Calculated properties

Within DFT (PBEsol), orthorhombic ordered VSi₀.₅Ge₀.₅ in Pmmm is found to have a conventional cell volume (4 atoms) of 53.20 Å³.
Within hybrid DFT (HSE06), rhombohedral Cu₃BS₃ in R3c is found to have a conventional cell volume (hexagonal axes, 42 atoms) of 722.4 Å³.
rhombohedral AlP in R-3m was studied in PET-OMAD-S (machine-learned potential), where its conventional cell volume (hexagonal axes, Z = 6) equals 251.8 Å³ and its volume per atom equals 20.98 Å³.
ZrFe3B2 in P6/mmm was studied in DFT (PBE), where its conventional cell volume equals 63.66 Å³ and its number of atoms in the cell equals 6.
cubic ScTiN₂ in Fd-3m was studied in DFT (r2SCAN), where its conventional cell volume (Z = 16) equals 659.2 Å³.
Within DFT (PBEsol), orthorhombic Ba₃Mg₄O₇ in Immm is found to have a conventional cell volume (28 atoms) of 453.6 Å³.
Within DFT (r2SCAN), Ba2Cu2PtO6 in R-3m is found to have a conventional cell volume (hexagonal axes, Z = 3) of 476.2 Å³.
Within PET-OMat-S (machine-learned potential), Sc8Ru2ZnHg in I4/mmm is found to have a conventional cell volume of 502.6 Å³ and a number of atoms in the cell of 24.
tetragonal Mg₃CdN₂O in P4/mmm was studied in CHGNet 0.3.0 (machine-learned potential), where its conventional cell volume (Z = 1) equals 83.86 Å³.
Within DFT (PBE), orthorhombic VWC in Pmn2₁ is found to have a conventional cell volume (6 atoms) of 70.61 Å³.
tetragonal Sr₂TiNbS₆ in P4/mmm was studied in PW91, where its conventional cell volume equals 225.2 Å³ and its number of atoms in the cell equals 10.
trigonal RbNbMoO₆ in P3 was studied in DFT (r2SCAN), where its conventional cell volume (Z = 1) equals 150.1 Å³ and its volume per atom equals 16.68 Å³.
Within r²SCAN+D3(BJ), tetragonal SiGeO₄ in I-4 is found to have a conventional cell volume of 178.5 Å³, a number of formula units Z of 2 and a volume per atom of 14.87 Å³.
Within DFT (r2SCAN), orthorhombic V₂Rh₅Ge in Pbam is found to have a conventional cell volume of 217.9 Å³ and a number of formula units Z of 2.
Within DFT (r2SCAN), cubic Ba₃CaPd in Pm-3m is found to have a conventional cell volume of 253.4 Å³ and a number of formula units Z of 1.
Within DFT (LDA), rhombohedral CuAl₄GaO₈ in R3m is found to have a conventional cell volume (hexagonal axes, 42 atoms) of 386.8 Å³.
Within DFT (PBEsol), hexagonal GdCuGe in P6₃/mmc is found to have a conventional cell volume of 113.6 Å³ and a number of formula units Z of 2.
trigonal AuCuGa in P3m1 was studied in DFT (PBEsol), where its conventional cell volume (3 atoms) equals 44.13 Å³.
Within revPBE+D3, spinel ZnCr₂O₄ is found to have a conventional cell volume of 580.2 Å³ and a number of atoms in the cell of 56.
Within PBEsol+D4, rhombohedral AlB₄N₅ in R3m is found to have a conventional cell volume (hexagonal axes) of 200.4 Å³, a number of formula units Z of 3 and a volume per atom of 6.681 Å³.
Within hybrid DFT (HSE06), monoclinic LaY₃O₈ in Cm is found to have a conventional cell volume of 321.2 Å³, a number of formula units Z of 2 and a volume per atom of 13.38 Å³.
Within DFT (r2SCAN), Ca3Mo2O9 in Pnma is found to have a conventional cell volume of 1019 Å³, a number of formula units Z of 4 and a volume per atom of 18.19 Å³.
Within DFT (r2SCAN), ZrTi5Be2N2 in Amm2 is found to have a conventional cell volume of 262.6 Å³ and a number of formula units Z of 2.
Within r²SCAN+D4, orthorhombic RbKGaF₅ in Pmmm is found to have a conventional cell volume of 140.4 Å³, a number of atoms in the cell of 8 and a volume per atom of 17.54 Å³.
Within DFT (PBEsol), rhombohedral ordered Mg₀.₅Hg₀.₅O in R-3m is found to have a conventional cell volume (hexagonal axes, 12 atoms) of 160.0 Å³ and a volume per atom of 13.33 Å³.
cubic MgZrAgTl in F-43m was studied in DFT (r2SCAN), where its conventional cell volume equals 331.9 Å³, its number of formula units Z equals 4 and its volume per atom equals 20.75 Å³.
tetragonal Hf₂SnBi₃ in P-4m2 was studied in HSE03, where its conventional cell volume equals 154.0 Å³, its number of atoms in the cell equals 6 and its volume per atom equals 25.67 Å³.
orthorhombic TaZr₃ in Pmm2 was studied in DFT (PBEsol), where its conventional cell volume equals 83.77 Å³ and its number of atoms in the cell equals 4.
Within DFT (r2SCAN), cubic Hg₂Os₂O₇ in Fd-3m is found to have a conventional cell volume of 1088 Å³ and a number of formula units Z of 8.
monoclinic TaMnGe₄ in C2/m was studied in DFT (PBEsol), where its conventional cell volume (Z = 2) equals 177.3 Å³.
cubic MnGe in Pm-3m was studied in DFT (PBEsol), where its conventional cell volume equals 24.24 Å³ and its number of formula units Z equals 1.
cubic MoCo₄Pt in F-43m was studied in DFT (r2SCAN), where its conventional cell volume equals 294.2 Å³ and its number of atoms in the cell equals 24.